Computed values

We ran r2SCAN meta-GGA on W4VSi3 [I4/mcm, tetragonal] and found that its E_hull is 0.0 meV atom⁻¹, its E_coh per atom is 6.62 eV atom⁻¹, its N(EF) is 0.45 per eV per atom, its bare electronic specific heat coefficient γ is 8.48 mJ/(mol K²), its volumetric mass density is 13 g/cm^3 and its E_form (SOC) is -0.279 eV atom⁻¹.
We ran r²SCAN+rVV10 on Pt2SbTe3 [P-3m1] and found that its E_hull is 42 meV atom⁻¹, its E_coh per atom is 4.17 eV atom⁻¹, its N(EF) is 0.32 per eV per atom, its bare electronic specific heat coefficient γ is 4.50 mJ/(mol K²), its volumetric mass density is 10.13 g/cm^3 and its E_form (SOC) is -0.389 eV atom⁻¹.
We ran r2SCAN meta-GGA on La2PtCu [P21/m] and found that its E_hull is 10 meV atom⁻¹, its E_coh per atom is 5.09 eV atom⁻¹, its N(EF) is 0.94 per eV per atom, its bare electronic specific heat coefficient γ is 8.84 mJ/(mol K²), its volumetric mass density is 8.82 g/cm^3 and its E_form (SOC) is -0.718 eV atom⁻¹.
When Pd4As [P-42_1c, tetragonal] is calculated with r2SCAN meta-GGA, the E_hull is 11 meV atom⁻¹, the E_coh per atom is 4.15 eV atom⁻¹, the N(EF) is 0.51 per eV per atom, the bare electronic specific heat coefficient γ is 6.00 mJ/(mol K²) and the volumetric mass density is 10.74 g/cm^3.
When La2CaSi2 [P4/mbm, tetragonal] is calculated with r2SCAN meta-GGA, the E_hull is 0.0 meV atom⁻¹, the E_coh per atom is 4.61 eV atom⁻¹, the N(EF) is 0.34 per eV per atom, the bare electronic specific heat coefficient γ is 4.00 mJ/(mol K²) and the volumetric mass density is 4.48 g/cm^3.
We ran r2SCAN meta-GGA on Ga4La [I4/mmm, tetragonal] and found that its E_hull is 1 meV atom⁻¹, its E_coh per atom is 3.62 eV atom⁻¹, its N(EF) is 0.30 per eV per atom, its bare electronic specific heat coefficient γ is 3.50 mJ/(mol K²) and its volumetric mass density is 6.78 g/cm^3.
When Al2ZnPt [Cmcm, orthorhombic] is calculated with r2SCAN meta-GGA, the E_hull is 126 meV atom⁻¹, the E_coh per atom is 4.18 eV atom⁻¹, the N(EF) is 0.22 per eV per atom, the bare electronic specific heat coefficient γ is 2.08 mJ/(mol K²), the volumetric mass density is 8.37 g/cm^3 and the E_form (SOC) is -0.589 eV atom⁻¹.
We ran r2SCAN meta-GGA on AlIr4Y2Ge3 [P-4m2, tetragonal] and found that its E_hull is 64 meV atom⁻¹, its E_coh per atom is 6.09 eV atom⁻¹, its N(EF) is 0.60 per eV per atom, its bare electronic specific heat coefficient γ is 14.2 mJ/(mol K²), its volumetric mass density is 11.19 g/cm^3 and its E_form (SOC) is -0.883 eV atom⁻¹.
When EuCu3Se3 [R-3] is calculated with r2SCAN meta-GGA, the E_hull is 18 meV atom⁻¹, the E_coh per atom is 3.87 eV atom⁻¹, the N(EF) is 0.65 per eV per atom, the bare electronic specific heat coefficient γ is 10.64 mJ/(mol K²) and the volumetric mass density is 6.63 g/cm^3.
When Ti2HfB4 [Immm, orthorhombic] is calculated with r2SCAN meta-GGA, the E_hull is 4 meV atom⁻¹, the E_coh per atom is 6.75 eV atom⁻¹, the N(EF) is 0.28 per eV per atom, the bare electronic specific heat coefficient γ is 4.55 mJ/(mol K²), the volumetric mass density is 7.30 g/cm^3 and the E_form (SOC) is -0.964 eV atom⁻¹.
We ran r2SCAN meta-GGA on Ag2TiZrGe4 [P4mm, tetragonal] and found that its E_hull is 125 meV atom⁻¹, its E_coh per atom is 4.24 eV atom⁻¹, its N(EF) is 0.41 per eV per atom, its bare electronic specific heat coefficient γ is 7.68 mJ/(mol K²) and its volumetric mass density is 7.74 g/cm^3.
When AlZn3Ag4Ba2 [P-4m2, tetragonal] is calculated with r2SCAN meta-GGA, the E_hull is 71 meV atom⁻¹, the E_coh per atom is 2.55 eV atom⁻¹, the N(EF) is 0.46 per eV per atom, the bare electronic specific heat coefficient γ is 10.9 mJ/(mol K²) and the volumetric mass density is 6.61 g/cm^3.
We ran r2SCAN meta-GGA on Sr2NiAuSn4 [Amm2] and found that its E_hull is 15 meV atom⁻¹, its E_coh per atom is 3.66 eV atom⁻¹, its N(EF) is 0.37 per eV per atom, its bare electronic specific heat coefficient γ is 6.96 mJ/(mol K²), its volumetric mass density is 7.26 g/cm^3 and its E_form (SOC) is -0.576 eV atom⁻¹.
When Au3NiY4 [Pmm2, orthorhombic] is calculated with r2SCAN meta-GGA, the E_hull is 13 meV atom⁻¹, the E_coh per atom is 4.72 eV atom⁻¹, the N(EF) is 0.63 per eV per atom, the bare electronic specific heat coefficient γ is 11.84 mJ/(mol K²), the volumetric mass density is 9.10 g/cm^3 and the E_form (SOC) is -0.830 eV atom⁻¹.
We ran r2SCAN meta-GGA on Al3Rh2Nb [P4/mmm, tetragonal] and found that its E_hull is 30 meV atom⁻¹, its E_coh per atom is 5.57 eV atom⁻¹, its N(EF) is 0.39 per eV per atom, its bare electronic specific heat coefficient γ is 5.46 mJ/(mol K²) and its volumetric mass density is 7.32 g/cm^3.
We ran r2SCAN meta-GGA on AuMg3Y4 [P4/mmm, tetragonal] and found that its E_hull is 27 meV atom⁻¹, its E_coh per atom is 3.44 eV atom⁻¹, its N(EF) is 0.73 per eV per atom, its bare electronic specific heat coefficient γ is 13.68 mJ/(mol K²), its volumetric mass density is 4.93 g/cm^3 and its E_form (SOC) is -0.323 eV atom⁻¹.
We ran r2SCAN meta-GGA on Ga5InMg4 [P4/mmm, tetragonal] and found that its E_hull is 87 meV atom⁻¹, its E_coh per atom is 2.41 eV atom⁻¹, its N(EF) is 0.34 per eV per atom, its bare electronic specific heat coefficient γ is 8.1 mJ/(mol K²) and its volumetric mass density is 4.84 g/cm^3.
We ran r2SCAN meta-GGA on MnHf3 [Immm, orthorhombic] and found that its E_hull is 96 meV atom⁻¹, its E_coh per atom is 5.56 eV atom⁻¹, its N(EF) is 0.48 per eV per atom, its bare electronic specific heat coefficient γ is 4.56 mJ/(mol K²), its volumetric mass density is 12.91 g/cm^3 and its E_form (SOC) is 0.017 eV atom⁻¹.
When SmCuSi [P63/mmc] is calculated with r2SCAN meta-GGA, the E_hull is 0.0 meV atom⁻¹, the N(EF) is 0.45 per eV per atom, the bare electronic specific heat coefficient γ is 3.18 mJ/(mol K²) and the volumetric mass density is 6.85 g/cm^3.
When MnTeSe [F-43m, cubic] is calculated with r2SCAN meta-GGA, the E_hull is 83 meV atom⁻¹, the E_coh per atom is 3.22 eV atom⁻¹, the N(EF) is 0.15 per eV per atom, the bare electronic specific heat coefficient γ is 1.08 mJ/(mol K²), the volumetric mass density is 5.85 g/cm^3 and the E_form (SOC) is -0.545 eV atom⁻¹.
When Ga3Zn4RhSr2 [P-4m2, tetragonal] is calculated with r2SCAN meta-GGA, the E_hull is 88 meV atom⁻¹, the E_coh per atom is 2.73 eV atom⁻¹, the N(EF) is 0.38 per eV per atom, the bare electronic specific heat coefficient γ is 8.9 mJ/(mol K²) and the volumetric mass density is 6.31 g/cm^3.
We ran r2SCAN meta-GGA on Al8Zn3Ir2 [Cmmm, orthorhombic] and found that its E_hull is 61 meV atom⁻¹, its E_coh per atom is 4.05 eV atom⁻¹, its N(EF) is 0.33 per eV per atom, its bare electronic specific heat coefficient γ is 10.0 mJ/(mol K²), its volumetric mass density is 6.16 g/cm^3 and its E_form (SOC) is -0.395 eV atom⁻¹.
We ran r2SCAN meta-GGA on Sr2Cu2Ag [Immm] and found that its E_hull is 87 meV atom⁻¹, its E_coh per atom is 2.92 eV atom⁻¹, its N(EF) is 0.40 per eV per atom, its bare electronic specific heat coefficient γ is 4.75 mJ/(mol K²) and its volumetric mass density is 5.65 g/cm^3.
When Zn6MgLa5 [Immm, orthorhombic] is calculated with r2SCAN meta-GGA, the E_hull is 45 meV atom⁻¹, the E_coh per atom is 2.81 eV atom⁻¹, the N(EF) is 0.73 per eV per atom, the bare electronic specific heat coefficient γ is 20.6 mJ/(mol K²) and the volumetric mass density is 6.16 g/cm^3.
When Ag4LaCaSi4 [P4/mmm, tetragonal] is calculated with r2SCAN meta-GGA, the E_hull is 2 meV atom⁻¹, the E_coh per atom is 4.02 eV atom⁻¹, the N(EF) is 0.26 per eV per atom, the bare electronic specific heat coefficient γ is 6.1 mJ/(mol K²) and the volumetric mass density is 6.18 g/cm^3.
We ran r²SCAN+U on Ce2Fr5F12 [C2/m, monoclinic] and found that its E_hull is 5 meV atom⁻¹, its N(EF) is 0.53 per eV per atom, its bare electronic specific heat coefficient γ is 23.8 mJ/(mol K²), its volumetric mass density is 6.18 g/cm^3 and its electronic density of states N(EF) with SO coupling is 0.53 per eV per atom.
When Zn3Au9Y [C2/m, monoclinic] is calculated with r2SCAN meta-GGA, the E_hull is 13 meV atom⁻¹, the E_coh per atom is 3.37 eV atom⁻¹, the N(EF) is 0.32 per eV per atom, the bare electronic specific heat coefficient γ is 9.9 mJ/(mol K²), the volumetric mass density is 14.81 g/cm^3 and the E_form (SOC) is -0.350 eV atom⁻¹.
We ran r2SCAN meta-GGA on GaPtZrSc [Amm2, orthorhombic] and found that its E_hull is 66 meV atom⁻¹, its E_coh per atom is 5.52 eV atom⁻¹, its N(EF) is 0.68 per eV per atom, its bare electronic specific heat coefficient γ is 6.40 mJ/(mol K²), its volumetric mass density is 8.74 g/cm^3 and its E_form (SOC) is -0.951 eV atom⁻¹.
When Al2Pd13 [P-1, triclinic] is calculated with r2SCAN meta-GGA, the E_hull is 19 meV atom⁻¹, the E_coh per atom is 4.38 eV atom⁻¹, the N(EF) is 1.06 per eV per atom, the bare electronic specific heat coefficient γ is 37.4 mJ/(mol K²) and the volumetric mass density is 10.82 g/cm^3.
We ran r2SCAN meta-GGA on Fe5Hf3P4 [Pm, monoclinic] and found that its E_hull is 46 meV atom⁻¹, its E_coh per atom is 5.44 eV atom⁻¹, its N(EF) is 0.41 per eV per atom, its bare electronic specific heat coefficient γ is 11.5 mJ/(mol K²), its volumetric mass density is 9.75 g/cm^3 and its E_form (SOC) is -0.779 eV atom⁻¹.
We ran r2SCAN meta-GGA on Pd4Y2P3 [I-4m2, tetragonal] and found that its E_hull is 12 meV atom⁻¹, its E_coh per atom is 4.98 eV atom⁻¹, its N(EF) is 0.20 per eV per atom, its bare electronic specific heat coefficient γ is 4.32 mJ/(mol K²) and its volumetric mass density is 7.30 g/cm^3.
We ran r2SCAN meta-GGA on Au8GeSb2 [C2/m] and found that its E_hull is 91 meV atom⁻¹, its E_coh per atom is 3.23 eV atom⁻¹, its N(EF) is 0.30 per eV per atom, its bare electronic specific heat coefficient γ is 7.7 mJ/(mol K²), its volumetric mass density is 14.21 g/cm^3 and its E_form (SOC) is 0.074 eV atom⁻¹.